- HLiO (No. 198): the Bethe-Salpeter equation for an X-ray absorption spectrum (on r2SCAN's bands) BSE absorption cross-section at the first O K-edge peak 1.437 Mb